Calculated properties

tetragonal strontium lanthanum bismuth oxide (Sr4La2Bi3O2) [I4/mmm, #139]; r2SCAN+rVV10; plasma frequency: 2.04 eV; rms Fermi velocity: 3.56 ×10⁵ m/s; resistivity times mean free path: 46.2 ×10⁻¹⁶ Ω m²; lowest plasma frequency: 0.20 eV; highest plasma frequency: 2.49 eV; resistivity times mean free path along best axis: 30.9 ×10⁻¹⁶ Ω m²
hexagonal SrAu3Bi3 intermetallic [P63/m, #176]; r2SCAN+rVV10; plasma frequency: 1.54 eV; rms Fermi velocity: 3.30 ×10⁵ m/s; resistivity times mean free path: 80.9 ×10⁻¹⁶ Ω m²; lowest plasma frequency: 1.30 eV; highest plasma frequency: 1.93 eV; resistivity times mean free path along best axis: 56.8 ×10⁻¹⁶ Ω m²
orthorhombic BaSrAg4 intermetallic [Immm, #71]; r²SCAN; plasma frequency: 4.20 eV; rms Fermi velocity: 7.45 ×10⁵ m/s; resistivity times mean free path: 21.4 ×10⁻¹⁶ Ω m²; lowest plasma frequency: 3.48 eV; highest plasma frequency: 4.62 eV; resistivity times mean free path along best axis: 18.3 ×10⁻¹⁶ Ω m²
Y7SiSe5 [Cmcm]; r²SCAN; plasma frequency: 2.11 eV; rms Fermi velocity: 3.04 ×10⁵ m/s; resistivity times mean free path: 36.0 ×10⁻¹⁶ Ω m²; lowest plasma frequency: 1.83 eV; highest plasma frequency: 2.35 eV; resistivity times mean free path along best axis: 28.6 ×10⁻¹⁶ Ω m²
cubic Sc4PdGa12 intermetallic [Im-3m, #229]; r²SCAN; plasma frequency: 3.36 eV; rms Fermi velocity: 5.74 ×10⁵ m/s; resistivity times mean free path: 27.2 ×10⁻¹⁶ Ω m²
monoclinic CrN2Se2 [C2/m, #12]; r2SCAN+rVV10; plasma frequency: 0.64 eV; rms Fermi velocity: 2.13 ×10⁵ m/s; resistivity times mean free path: 288 ×10⁻¹⁶ Ω m²; lowest plasma frequency: 0.02 eV; highest plasma frequency: 1.03 eV; resistivity times mean free path along best axis: 122 ×10⁻¹⁶ Ω m²
La2SbSe5 [Pbam]; r2SCAN+rVV10; plasma frequency: 2.00 eV; rms Fermi velocity: 3.80 ×10⁵ m/s; resistivity times mean free path: 54.1 ×10⁻¹⁶ Ω m²; lowest plasma frequency: 1.14 eV; highest plasma frequency: 2.68 eV; resistivity times mean free path along best axis: 28.1 ×10⁻¹⁶ Ω m²
Hf2As2TeS [Imm2]; r²SCAN; plasma frequency: 0.81 eV; rms Fermi velocity: 2.78 ×10⁵ m/s; resistivity times mean free path: 242 ×10⁻¹⁶ Ω m²; lowest plasma frequency: 0.56 eV; highest plasma frequency: 1.15 eV; resistivity times mean free path along best axis: 139 ×10⁻¹⁶ Ω m²